PBE+D3(BJ) predicts that WMoSe₄ (tungsten molybdenum selenide) in Pm has a unit cell volume of 118.8 Å³ and a number of formula units Z of 1. r2SCAN gives CsSrTlCl₆ (cesium strontium thallium chloride) in P312 a unit cell volume of 343.3 Å³ and a number of formula units Z of 1. PET-OMat-S (machine-learned potential) gives W₃MoSi₈ (tungsten molybdenum silicide) in C2/m a unit cell volume (24 atoms) of 327.7 Å³. PET-OMat-S (machine-learned potential) gives intermetallic MgIrZn in Amm2 a unit cell volume of 180.9 Å³, a number of atoms in the cell of 12 and a volume per atom of 15.07 Å³. LC-ωPBE+SOC gives PbTe in P63/mmc a unit cell volume (4 atoms) of 136.0 Å³. PBEsol predicts that Bi₂O₃ (bismuth sesquioxide) in Fdd2 has a unit cell volume of 947.4 Å³, a number of atoms in the cell of 40 and a volume per atom of 23.68 Å³. PET-OMAD-S (machine-learned potential) gives Au₂ZnGeSe₄ in Pmn2₁ a unit cell volume of 380.0 Å³, a number of atoms in the cell of 16 and a volume per atom of 23.75 Å³. PBEsol gives Sc₄AsTeSe₃ in Cm a unit cell volume of 404.8 Å³, a number of formula units Z of 2 and a volume per atom of 22.49 Å³. BEEF-vdW gives Cu2Au3Sb in Cmmm a unit cell volume of 214.5 Å³ and a number of atoms in the cell of 12. PET-OMAD-S (machine-learned potential) gives defect chalcopyrite zinc indium selenide a unit cell volume of 370.3 Å³ and a number of atoms in the cell of 14. PET-OMat-S (machine-learned potential) predicts that L12 CuPd₃ has a unit cell volume of 58.02 Å³ and a number of formula units Z of 1. PBEsol gives Sc₂CdSi₂ (scandium cadmium silicide) in P4/mbm a unit cell volume of 179.5 Å³ and a number of atoms in the cell of 10.